{"compound": "LiSiB", "space_group": "P6₃mc", "method": "DFT-r2SCAN", "magnetic moment per atom [μ_B/atom]": 0.00}
{"compound": "FeZr₃O", "space_group": "Pm3̄m", "system": "on the lattice of Zr3TiO", "method": "PET-OMat-S (machine-learned potential)", "frequency of the lowest Γ-point optical mode (negative values denote imaginary frequencies) [cm⁻¹]": 128.9}
{"compound": "ZnHg₅S₂Te₄", "space_group": "P3m1", "method": "DFT-PBEsol", "cell volume per atom [Å³/atom]": 30.3}
{"compound": "Rh₄La₃Si₄", "space_group": "Immm", "method": "DFT-r2SCAN", "remark": "metallic, and in good metals electrons carry most of the heat", "Pugh's ductility index (B/G)": 2.46, "speed of sound (longitudinal) [km s⁻¹]": 5.20, "shear sound velocity [km s⁻¹]": 2.67, "average acoustic velocity [km s⁻¹]": 2.99, "Debye temp. [K]": 330, "minimum lattice thermal conductivity κ_min [W m⁻¹ K⁻¹]": 0.81}